Computed values

We ran r²SCAN on TaV5 (#12) and found that its calculated E_g is 0.0 eV.